{"compound": "AuCu2Pt", "space_group": "F-43m", "method": "PBE", "cell volume V (16 atoms) [Å³]": 235.7}